Cr3Se2S2 in C2/m by HSE06 → theoretical gap of one spin 2.43 eV